Calculated properties

- rocksalt LaN (Fm-3m, cubic): PW91 volume of the conventional unit cell (Z = 4) 151.0 Å³
- TiNbCN (I41md): r2SCAN unit-cell volume 167.1 Å³, number of formula units Z 4
- Br₆GaTl₂Y (R3, rhombohedral): r²SCAN+rVV10 unit cell volume (hexagonal axes, 30 atoms) 1035 Å³
- Al₃Nb (Pm-3m, cubic): HISS+SOC volume of the unit cell 62.12 Å³, number of atoms in the cell 4, volume per atom 15.53 Å³
- SnGe (F-43m): LDA unit cell volume 221.1 Å³, number of atoms in the cell 8, volume per atom 27.64 Å³
- Mg₂O₄Sn (Cmc2₁, orthorhombic): MACE-MPA-0+D3(BJ) (machine-learned potential) unit-cell volume (Z = 4) 300.3 Å³
- CoMnNi₂ (F-43m, cubic): PET-OMat-S (machine-learned potential) unit-cell volume 182.6 Å³, number of atoms in the cell 16
- Br₆FeK₂Na (Fm-3m, cubic): mBEEF (remark: not the ground state) unit cell volume (Z = 4) 1252 Å³, volume per atom 31.31 Å³
- Ca₃Ga₃N₅ (P-1, triclinic): r2SCAN volume of the unit cell (Z = 2) 303.4 Å³
- WC-type TeZr: PBEsol conventional cell volume (2 atoms) 46.81 Å³
- 3R-TaSe2 (R3m): r²SCAN+D3(BJ) unit cell volume (hexagonal axes) 198.6 Å³, number of atoms in the cell 9
- Ga₂Li₂S₃Se (C2, monoclinic): HSE06 unit cell volume 333.2 Å³, number of atoms in the cell 16
- BaKNbO₆Zr (F-43m, cubic): r2SCAN volume of the unit cell 554.9 Å³, number of formula units Z 4
- AlB₃N₄ (Imm2, orthorhombic): GFN1-xTB (tight binding) (remark: doubtful: it relaxed to a cell whose proportions differ from the given one's by over 8%) cell volume V 184.8 Å³, number of formula units Z 2
- BaSr2GeI8 (P2/m): r²SCAN+rVV10 unit cell volume 538.0 Å³, number of formula units Z 1, volume per atom 44.83 Å³
- BaCrHfO₆ (P2₁/m, monoclinic): r2SCAN conventional cell volume 310.1 Å³, number of formula units Z 2
- Fr2NaCrCl6 (Fm-3m): r²SCAN+U+rVV10 cell volume V (Z = 4) 1094 Å³
- PtSi (P6₃/mmc, hexagonal): revTPSS cell volume 62.47 Å³, number of atoms in the cell 4
- CdO₆V₂ (C2/m, monoclinic): HSE06 unit cell volume 259.7 Å³, number of formula units Z 2
- Cu₃Sr (R-3m, rhombohedral): HSE06 cell volume (hexagonal axes, Z = 3) 247.8 Å³, volume per atom 20.65 Å³
- Mg2LaAs2 (P-3m1): PBEsol cell volume V 117.9 Å³, number of atoms in the cell 5
- NbRh₆Zr (P6₃/mmc, hexagonal): r2SCAN volume of the conventional unit cell (Z = 2) 236.8 Å³, volume per atom 14.80 Å³
- C₂O₄Sn (C2/c, monoclinic): rev-vdW-DF2 unit cell volume (28 atoms) 378.4 Å³
- Ba₂O₆TiZr (Fm-3m, cubic): PBEsol volume of the unit cell 542.2 Å³, number of formula units Z 4